Formula & Symmetry & Functional & Result \\
\hline
Sc2Ir6B & Fm-3m & r2SCAN & unit-cell volume 514.1 Å³; number of atoms in the cell 36; volume per atom 14.28 Å³ \\
Ni5InAl4 & P4/mmm & r2SCAN & unit-cell volume 124.1 Å³; number of formula units Z 1 \\
Cs2AuGaCl6 & Fm-3m & r2SCAN & unit-cell volume 1086 Å³; number of atoms in the cell 40; volume per atom 27.14 Å³ \\
Y2Sn2Te & Amm2 & r2SCAN & unit-cell volume (Z = 4) 598.4 Å³ \\
Al2SbAs & P-4m2 & PBE+D3(BJ) & unit-cell volume 104.7 Å³; number of formula units Z 1 \\
Hg3AlTe3Br3 & R3 & r²SCAN+rVV10 & unit-cell volume (hexagonal axes, Z = 3) 983.1 Å³; volume per atom 32.77 Å³ \\
rock-salt calcium telluride & - & LDA & unit-cell volume (Z = 4) 240.2 Å³ \\
InGa4P3NSb & Cm & PBEsol & unit-cell volume 405.4 Å³; number of atoms in the cell 20; volume per atom 20.27 Å³ \\
GaS (gallium(II) sulfide) & Pnnm & PBEsol & unit-cell volume (8 atoms) 159.3 Å³ \\
Ge3S2Se & C2/c & PBEsol & unit-cell volume (Z = 4) 476.1 Å³; volume per atom 19.84 Å³ \\
PbHgSe2 & P-4m2 & LDA & unit-cell volume (4 atoms) 132.3 Å³ \\
NaAgO2 & Pmmm & r2SCAN & unit-cell volume 51.65 Å³; number of formula units Z 1 \\